First-principles data

formula; functional; energy per unit interface area [J m⁻²]
BaSi6 on SiGe(001); r2SCAN; 0.04